With PBEsol, we obtain for rock-salt MgSe (Fm-3m) a mean atomic volume of 20.2 Å³ per atom.
Calculations on IrB₂ (Pmmn, orthorhombic) (under 20 GPa) with PBEsol yield a mean atomic volume of 8.9 Å³ per atom.
With r2SCAN+rVV10, we obtain for AuSb5 (C2/m) a plasma frequency of 7.50 eV, a square root of the mean-square Fermi velocity of 11.8 ×10⁵ m/s, a ρλ of 11.0 ×10⁻¹⁶ Ω m², a lowest Drude plasma frequency of 6.70 eV, a ħω_p (max) of 7.93 eV and a ρλ along the most favorable axis of 10.3 ×10⁻¹⁶ Ω m².
With r2SCAN, we obtain for MnPdCu14 (Amm2) a mean atomic volume of 11.9 Å³ per atom.
Calculations on SrYAgSeS₂ (Cmcm, orthorhombic) with r2SCAN yield a frequency of the strongest IR mode of 161 cm⁻¹, a maximum IR mode intensity of 787 km/mol, a summed IR intensity ΣI_IR of 1987 km/mol and a highest longitudinal-optic (LO) polar mode frequency of 287 cm⁻¹.
Calculations on the Li_Ca defect in parawollastonite (CaSiO₃) (Wyck. 4e, frac. coords [0.03, 0.12, 0.25]) with r2SCAN with HSE06 band edges (remark: further charges may be stable) yield a luminescence band width at 300 K for capture of an electron by the defect with charge 0 of 0.79 eV.
Calculations on CaMgSc₄S₈ (R3m, rhombohedral) with r2SCAN yield an electron Fröhlich coupling constant of 1.72, an e⁻ polaron binding energy of 78 meV, an e⁻ polaron eff. mass of 1.2 m_0 and an average energy of the polar longitudinal-optic modes of 45 meV.
Calculations on Cd5Se4S (I-4) with r2SCAN+rVV10 yield an incompressibility of 56 GPa.
With r2SCAN, we obtain for Mg₄NF₅ (C2/m, monoclinic) (remark: without LO-TO splitting) a highest optical phonon frequency at Γ of 635 cm⁻¹.
Calculations on the monoclinic Lu₂SiO₅ (201̄)/orthorhombic CaBr₂ (010) interface with r2SCAN+rVV10 yield a work of interfacial separation of 1.01 J m⁻², a shortest nearest-neighbour distance across the interface of 2.19 Å and an interfacial dipole of -1.42 eV.
With r2SCAN, we obtain for CsCOF3 (P21/c) a static k value of 5.2.
Calculations on a (110)-oriented surface of Ni₄Cu (I4/m, tetragonal) (3.9 Å thick film) with HSE06 (remark: doubtful: it includes the strain energy of another functional's geometry) yield a surface energy σ of 1.71 J m⁻².
Calculations on InGeBi (Cm, monoclinic) with HSE06 yield a lowest optical phonon frequency at Γ (imaginary shown as negative) of 23.92 cm⁻¹.
Calculations on Ti₆C₃O₂ (C2/m, monoclinic) with r2SCAN yield a plasma frequency of 2.91 eV, a square root of the mean-square Fermi velocity of 3.38 ×10⁵ m/s, a ρλ of 21.4 ×10⁻¹⁶ Ω m², a lowest Drude plasma frequency of 2.61 eV, a ħω_p (max) of 3.14 eV and a ρλ along the most favorable axis of 18.9 ×10⁻¹⁶ Ω m².
Calculations on Sm₂Mn₃Sb₄S₁₂ (C2/m, monoclinic) with r2SCAN0 yield a formation energy from the elements of -1.13 eV per atom.
Calculations on a sheet of ordered W₀.₅Mo₀.₅STe (Pm, monoclinic) (3-layer-thick film) with rVV10 yield a cleavage energy E_cl of 0.34 J m⁻².
With r2SCAN+U+rVV10, we obtain for K3Cu2PdBr9 (P-3m1) a plasma frequency of 1.80 eV, a square root of the mean-square Fermi velocity of 3.55 ×10⁵ m/s, a ρλ of 56.5 ×10⁻¹⁶ Ω m², a lowest Drude plasma frequency of 1.78 eV, a ħω_p (max) of 1.82 eV and a ρλ along the most favorable axis of 53.6 ×10⁻¹⁶ Ω m².
Calculations on TcSi (P2₁3, cubic) with r2SCAN yield a maximum phonon energy of 55 meV.
With r2SCAN, we obtain for Ti2Zn3Ga3 (Pmmm) a plasma frequency of 4.78 eV, a square root of the mean-square Fermi velocity of 6.63 ×10⁵ m/s, a ρλ of 15.5 ×10⁻¹⁶ Ω m², a lowest Drude plasma frequency of 4.36 eV, a ħω_p (max) of 4.98 eV and a ρλ along the most favorable axis of 13.7 ×10⁻¹⁶ Ω m².
Calculations on W₂RuNi (Pmm2, orthorhombic) with r2SCAN-L yield a computed bandgap energy of 0.00 eV.
With r2SCAN, we obtain for MgNiPt₄Zn₄ (Pm, monoclinic) a calculated density of 13.38 g/cm³, an energy relative to competing phases of 29 meV per atom, a cohesive energy per atom of 4.09 eV per atom and a DOS at E_F of 0.24 per eV per atom.
Calculations on ThH2Se (Pmmn) with r2SCAN yield an a-axis electron effective mass of 0.31 m_0, an electron effective mass along b of 1.0 m_0 and an electron effective mass along [001] of 5.1 m_0.
With r2SCAN, we obtain for Zr₃Rh₄P₄ (Immm, orthorhombic) a V_zz(Rh) of 3.07 ×10²¹ V/m² and a η_Q(Rh) of 0.13.
With r2SCAN+rVV10 with HSE06 band edges, we obtain for the N_Te defect in rhombohedral Sb₂Te₃ (6c site at fractional coordinates (0, 0, 0.21), growth optimized for forming this defect) an E_form (E_F at midgap) of 2.56 eV.
With r2SCAN, we obtain for BaSr₂Al₂MoO₉ (P3̄m1, trigonal) a frequency of the highest optical mode at Γ in the computed cell of 790.4 cm⁻¹ and an energy relative to the composition-weighted average of Sr₃Al₂MoO₉ and Ba₃Al₂MoO₉ in their P3̄m1 forms of 10.24 meV per atom.
With HSE06, we obtain for BiNiNpO6 (P-31c) a computed direct gap E_g^dir of 1.83 eV.
With MACE-MPA-0 (machine-learned potential), we obtain for Ti2NbAl3 (P-6m2) a mean atomic volume of 16.8 Å³ per atom.
Calculations on Sr₂AgO₂Br (R3̄m, rhombohedral) with SCAN yield a mean atomic volume of 23.1 Å³ per atom.
Calculations on C₃H₃NO₂S₂ (P2₁/c, monoclinic) with r2SCAN+rVV10 yield an effective hole mass along a direction 25° from the a axis of 1.7 m_0 and a hole mass m_h at 12 degrees from [101] of 3.5 m_0.
Calculations on ScTaRh₆ (Fm3̄m, cubic) with r2SCAN yield an occupation n_3d per Sc atom of 1.8, a centre of gravity of the occupied Sc 3d states with respect to the Fermi energy of -2.57 eV, an occupation n_5d per Ta atom of 3.7, a centre of gravity of the occupied Ta 5d states with respect to the Fermi energy of -2.98 eV, an occupation n_4d per Rh atom of 8.2 and a centre of gravity of the occupied Rh 4d states with respect to the Fermi energy of -2.70 eV.
With r2SCAN+U, we obtain for CaFeSiO₅ (C2/c, monoclinic) a net spin moment of 0.00 μB per atom.
Calculations on Mg2Ni(SeO3)2Cl2 (C2/m) with r2SCAN+U yield an avg. Bader charge (Mg) of 1.77 e, an avg. Bader charge (Ni) of 1.34 e, an avg. Bader charge (Se) of 2.08 e, an avg. Bader charge (Cl) of -0.82 e and an avg. Bader charge (O) of -1.24 e.